Task: estimate the r2SCAN result for Ca1 Cr1 Na1 O4 V1 (P2/m).
Answer: unit cell volume (Z = 1) 86.56 Å³

Q: What does r2SCAN give for Ag1 Cu2 Sn1 (P6̄m2)?
A: The unit cell volume (Z = 1) is 71.10 Å³.